HSE06 + SOC run on BaWO4 (barium tungsten oxide) (space group Cmcm), conduction-band electrons finished: Seebeck coefficient at 900 K (doping 1e+18 per cm³) = -668 μV/K, Seebeck coefficient at 900 K (doping 1e+19 per cm³) = -470 μV/K, Seebeck coefficient at 900 K (doping 1e+20 per cm³) = -284 μV/K, Seebeck coefficient at 900 K (doping 1e+21 per cm³) = -141 μV/K
HSE06 + SOC run on SrTa2O6 (strontium metatantalate) (space group P4/mmm), conduction-band electrons finished: Seebeck coefficient at 300 K (doping 1e+18 per cm³) = -465 μV/K, Seebeck coefficient at 300 K (doping 1e+19 per cm³) = -271 μV/K, Seebeck coefficient at 300 K (doping 1e+20 per cm³) = -103 μV/K, Seebeck coefficient at 300 K (doping 1e+21 per cm³) = -22 μV/K
r²SCAN run on Pt3B (space group P2221) finished: formation energy = -0.24 eV/atom
r²SCAN run on diopside (calcium magnesium disilicate), (110) face, terminated by O (out of SiO2) over SiO (out of SiO2) and O finished: surface energy = 1.15 J/m2
r²SCAN run on GdURu2 (space group P4/mmm) finished: mean Bader charge (Gd) = 1.32 e, mean Bader charge (U) = 1.06 e, mean Bader charge (Ru) = -1.19 e
r²SCAN run on TbCu2Ge2 (space group I4/mmm) finished: volume = 16.7 Å³/atom
HSE run on Hg2Zn3Se3Te2 (space group R3m), (11-20) surface, 6.3 Å film finished: surface electron affinity = 3.80 eV
MACE-MPA-0 (machine-learned potential) run on LaZrPt2Ge2 (space group P-3m1) finished: volume = 20.6 Å³/atom
r²SCAN+rVV10 run on HgNbI6 (space group C2/m) finished: nearest neighbours (Nb–I) = 2.73 Å, nearest neighbours (Hg–I) = 2.94 Å
HSE06 + SOC run on Ba2BiO4 (space group P1), positive charge carriers (holes) finished: highest power factor over relaxation time (300 K) = 8.3 ×10¹⁰ W/(m K² s), highest power factor over relaxation time (600 K) = 16 ×10¹⁰ W/(m K² s), highest power factor over relaxation time (900 K) = 23 ×10¹⁰ W/(m K² s)
r²SCAN run on KNaMoO2F4 (space group P4/nmm) finished: volume = 16.4 Å³/atom
r²SCAN run on CoPdGa2 (space group P4/mmm) finished: colour CIELAB (L*) = 69, colour CIELAB (a*) = 0.00, colour CIELAB (b*) = -4, colour CIELAB (C*) = 4
BEEF-vdW run on B2 NbRu (space group Pm-3m) (remark: doubtful: the cell is unstable against strain in DFT) finished: elastic constant C11 = 138.5 GPa, elastic constant C12 = 272.6 GPa, elastic constant C44 = 70.37 GPa
r²SCAN run on Cs2MoO2S2 (space group C2/c), -1.2% equibiaxial strain in (001) finished: lowest optical phonon at the zone centre (negative if imaginary) = 26.12 cm⁻¹, mean electronic relative permittivity = 3.240, long-wavelength refractive index (mean over directions) = 1.800
r²SCAN+rVV10 shifted to the HSE06 gap run on K2TiI2Cl4 (space group I4/mmm) finished: refractive index at long wavelengths = 2.05, electronic permittivity = 4.20, refractive index at 589 nm = 2.28, birefringence at long wavelengths = 0.124, birefringence at 589 nm = 0.193, onset of direct absorption at 1 per μm = 2.49 eV
r²SCAN run on SrAl4 (space group I4/mmm), strontium 3d core state, reference: strontium, in space group 225 finished: binding energy from the Fermi level = 133.36 eV, binding energy shift = -0.84 eV, initial state part of the shift = -0.99 eV, screening part of the shift = 0.15 eV
r²SCAN run on Ca2MnIr3Si4 (space group P-4m2) finished: mean Bader charge (Ca) = 1.41 e, mean Bader charge (Mn) = 0.50 e, mean Bader charge (Ir) = -2.11 e, mean Bader charge (Si) = 0.75 e
r²SCAN+rVV10 run on Cs3Pu2ZrS6 (space group C2/m) finished: net magnetic moment = 0.00 μB/atom
r²SCAN+U run on RbMn(SO4)2 (space group C2/m) finished: hole mass (along a) = 3.3 m_e, hole mass (along b) = 8.7 m_e
r²SCAN run on Ti3FeAl3Ge2 (space group P-62m) finished: bulk modulus = 125 GPa
r²SCAN run on t-CPPD (Ca2P2O7·2H2O) finished: nearest neighbours (H–O) = 0.98 Å, nearest neighbours (P–O) = 1.50 Å, nearest neighbours (Ca–O) = 2.28 Å
PBEsol+U run on Ho5Re2O12 (space group C2/m) finished: highest polar longitudinal frequency = 836 cm-1
r²SCAN run on Pd8TeS (space group P-4), -0.8% biaxial strain in the (001) plane finished: lowest optical phonon at the zone centre (negative if imaginary) = 61.69 cm⁻¹
r²SCAN+rVV10 run on LiClO4·3H2O(11-20) slab (space group P6_3mc), terminated by half a plane of H over half a plane of H and O, from the bulk band edges finished: surface electron affinity = 1.21 eV
r²SCAN+U run on Zr2MoO6 (space group P-1) finished: shear modulus = 107 GPa, Young's modulus = 279 GPa, Poisson ratio = 0.30, density = 6.08 g/cm³, hydrostatic bulk modulus = 224 GPa, universal anisotropy index = 0.84
DFT-LDA run on Ca4SbTe2Cl (space group I4/mmm) (remark: without LO-TO splitting) finished: highest zone-center phonon frequency = 201 cm-1
r²SCAN run on Sc4FeCo3 (space group I4/mmm), (100) surface, 6.5 Å film finished: work function = 4.10 eV
r²SCAN run on CuHf2F11 (space group C2/c) finished: electron mass (along a) = 2.4 m_e, electron mass (along b) = 6.5 m_e, electron mass (normal to the ab plane) = 39 m_e
HSE run on Ag2NbO2(PO4) (space group C2/m) finished: calculated least direct gap = 4.13 eV, calculated band gap with spin-orbit coupling = 4.00 eV
r²SCAN run on CaDy2Ta2WN6 (space group Cmcm), temperature: 300 finished: lattice thermal conductivity in its best direction at 300 K by the Boltzmann equation in r2SCAN = 29.81 W/(m K), mean lattice thermal conductivity with one isotope of each element at 300 K by the Boltzmann equation in r2SCAN = 28.34 W/(m K), share of the heat-carrying phonons' scattering that is by four-phonon collisions at 300 K by the Boltzmann equation in r2SCAN = 4.1 %, free path beyond which half of the heat is carried at 300 K by the Boltzmann equation in r2SCAN = 120.3 nm, lattice thermal conductivity along a at 300 K by the Boltzmann equation in r2SCAN = 28.31 W/(m K), lattice thermal conductivity along b at 300 K by the Boltzmann equation in r2SCAN = 29.81 W/(m K)
HSE run on Tl2NbCl6 (space group I4/mmm) finished: sizes of the largest moments within atomic spheres (Nb) = 0.62 μB
r²SCAN+U+rVV10 run on FeTeBr7 (space group P1) finished: bulk modulus = 12 GPa